r2SCAN gives the La₂YMg₆(112̄0) surface (P6/mmm) (terminated by Mg (out of 3 Mg) over 2 Mg (out of 3 Mg) and La₂Y) a surface energy per unit area of 0.93 J/m2.
HSE06 gives Ir on La's site in amorphous La2O3 (mean over sites) (remark: this method failed its lab check; a learned potential made the glass) an E(-1/-2) - E_VBM of 3.27 eV, an E_CBM - E(-1/-2) of 1.54 eV, an E(+2/0) - E_VBM of 1.96 eV and an E_CBM - E(+2/0) of 2.85 eV.
r2SCAN gives AcGaTiO₅ (C2/c) a m_e* of 1.60 mₑ.
r2SCAN gives CaAg3Zn (I4mm) an average atomic basin volume of calcium from Bader analysis of 15.1 Å3, an average atomic basin volume of silver from Bader analysis of 23.3 Å3 and an average atomic basin volume of zinc from Bader analysis of 18.9 Å3.